DFT results

Compound; Space group; Method; Remark; Total magnetic moment per formula unit [μB]
Hg6NbCsP13; P-3; r²SCAN+rVV10; -; 0.00
FeSr2Si2O7; P-42_1m; PBE+U; -; 0.00
As4Te2S4; I4_1/amd; r²SCAN+rVV10; -; 0.00
Ni2Co9Fe6Y2; R-3m; r2SCAN; -; 31.62
ilmenite-type TiSnO3; R-3; r²SCAN+rVV10; -; 0.00
defect chalcopyrite CdGa2Te4; I-4; PBE; -; 0.00
TiSc3Mg2S8; R-3m; r2SCAN; -; 1.00
PtCuSbS3; P2_1; r2SCAN; -; 0.00
TiMn2Ga; Fm-3m; LDA; -; 2.85
FeCrZr; Amm2; r2SCAN; -; 0.83
In2PdCdTe4; I-42m; r²SCAN+rVV10; -; 0.00
InPd2Ca; Fm-3m; PBE; -; 0.00
VTiO4; I-4m2; revTPSS; -; 1.00
Pd3Ni; Pm-3m; LDA; doubtful; 1.31
CoBaS2; Pmmn; r2SCAN; -; 0.00
MnRuSr3O7; I4mm; PBE+U; other calculations of this phase find no net moment; 5.70
MnCo4Se8; F-43m; r2SCAN; -; 3.00
SnCuLa; P6_3/mmc; r2SCAN; -; 0.00
YBiGeO5; Pbca; r2SCAN; -; 0.00
NaScHfO4; Amm2; r2SCAN; -; 0.00
AsNiO3; Pnma; HSE06; not the ground state; 1.02
Zn16Hg8Mg8Se31S; Cm; HSEsol; -; 0.00
Cd2Gd4As5; P-3m1; r2SCAN; -; 0.00
Mn6GeSi; P4/mmm; r2SCAN; -; 2.2